NbNiAs2 in #62 by r2SCAN -> interband ε2 (0.5 eV) 50, interband ε2 (0.75 eV) 44, interband ε2 (1 eV) 39, interband ε2 (1.25 eV) 31, interband ε2 (1.5 eV) 23, interband ε2 (2 eV) 18
LaYSbTe in #160 by r2SCAN+rVV10 -> interband ε2 (3 eV) 8.0, interband ε2 (5 eV) 8.8
Au7Zn3Ga in #12 by r2SCAN -> interband ε2 (3 eV) 5.6, interband ε2 (5 eV) 4.8
Sc2HfAlN in #123 by r2SCAN -> interband ε2 (0.5 eV) 2.5, interband ε2 (0.75 eV) 2.0, interband ε2 (1 eV) 6.2, interband ε2 (1.25 eV) 9.8, interband ε2 (1.5 eV) 10, interband ε2 (2 eV) 22
3R-CaGe2 by r2SCAN -> interband ε2 (3 eV) 24, interband ε2 (5 eV) 8.8
HfCoPtZn in F-43m by r2SCAN -> interband ε2 (3 eV) 12, interband ε2 (5 eV) 11
SiTe in P-3m1 by r2SCAN+rVV10 -> interband ε2 (0.5 eV) 16, interband ε2 (0.75 eV) 24, interband ε2 (1 eV) 23, interband ε2 (1.25 eV) 14, interband ε2 (1.5 eV) 12, interband ε2 (2 eV) 39
Ni8GaGe2 in C2/m by r2SCAN -> interband ε2 (0.5 eV) 73, interband ε2 (0.75 eV) 51, interband ε2 (1 eV) 36, interband ε2 (1.25 eV) 29, interband ε2 (1.5 eV) 24, interband ε2 (2 eV) 15
Ca2SnBi6 in #12 by r2SCAN+rVV10 -> interband ε2 (0.5 eV) 77, interband ε2 (0.75 eV) 67, interband ε2 (1 eV) 50, interband ε2 (1.25 eV) 43, interband ε2 (1.5 eV) 38, interband ε2 (2 eV) 24
Y6Al2CO in #225 by r2SCAN -> interband ε2 (0.5 eV) 0.06, interband ε2 (0.75 eV) 0.50, interband ε2 (1 eV) 3.1, interband ε2 (1.25 eV) 20, interband ε2 (1.5 eV) 18, interband ε2 (2 eV) 26
Sc2Pd5Ag in #55 by r2SCAN -> interband ε2 (3 eV) 14, interband ε2 (5 eV) 7.5
Mg6Ag2Zn in Immm by r2SCAN -> interband ε2 (0.5 eV) 141, interband ε2 (0.75 eV) 107, interband ε2 (1 eV) 72, interband ε2 (1.25 eV) 41, interband ε2 (1.5 eV) 29, interband ε2 (2 eV) 16
Ti3Rh2IrGa3 in #189 by r2SCAN -> interband ε2 (0.5 eV) 29, interband ε2 (0.75 eV) 23, interband ε2 (1 eV) 22, interband ε2 (1.25 eV) 18, interband ε2 (1.5 eV) 21, interband ε2 (2 eV) 23
FeNi2AuN in P4/mmm by r2SCAN -> interband ε2 (3 eV) 12, interband ε2 (5 eV) 9.4
La2Ni2Sb in #127 by r2SCAN -> interband ε2 (3 eV) 13, interband ε2 (5 eV) 8.1
Sc2Ir2GaAl3 in Cm by r2SCAN -> interband ε2 (0.5 eV) 48, interband ε2 (0.75 eV) 38, interband ε2 (1 eV) 33, interband ε2 (1.25 eV) 26, interband ε2 (1.5 eV) 25, interband ε2 (2 eV) 16
Hf2TaNi9 in P4/mmm by r2SCAN -> interband ε2 (3 eV) 27, interband ε2 (5 eV) 8.1
Cs2AgAuCl6 in #225 by r2SCAN+rVV10 -> interband ε2 (0.5 eV) 17, interband ε2 (0.75 eV) 3.8, interband ε2 (1 eV) 1.1, interband ε2 (1.25 eV) 2.6, interband ε2 (1.5 eV) 2.0, interband ε2 (2 eV) 1.4
Ca4Cu2Ga3 in C2/m by r2SCAN -> interband ε2 (0.5 eV) 87, interband ε2 (0.75 eV) 44, interband ε2 (1 eV) 28, interband ε2 (1.25 eV) 25, interband ε2 (1.5 eV) 21, interband ε2 (2 eV) 12
NiAuBi4 in #15 by r2SCAN+rVV10 -> interband ε2 (0.5 eV) 107, interband ε2 (0.75 eV) 66, interband ε2 (1 eV) 53, interband ε2 (1.25 eV) 46, interband ε2 (1.5 eV) 36, interband ε2 (2 eV) 27
ScAgSi in #62 by r2SCAN -> interband ε2 (0.5 eV) 17, interband ε2 (0.75 eV) 18, interband ε2 (1 eV) 23, interband ε2 (1.25 eV) 27, interband ε2 (1.5 eV) 30, interband ε2 (2 eV) 27
SrTiIr2Al in I-4m2 by r2SCAN -> interband ε2 (0.5 eV) 66, interband ε2 (0.75 eV) 30, interband ε2 (1 eV) 27, interband ε2 (1.25 eV) 23, interband ε2 (1.5 eV) 16, interband ε2 (2 eV) 21
Sc4Ru2CuSn in #166 by r2SCAN -> interband ε2 (3 eV) 13, interband ε2 (5 eV) 9.7
Y6InSe5 in #12 by r2SCAN+rVV10 -> interband ε2 (0.5 eV) 26, interband ε2 (0.75 eV) 12, interband ε2 (1 eV) 7.4, interband ε2 (1.25 eV) 8.9, interband ε2 (1.5 eV) 11, interband ε2 (2 eV) 9.4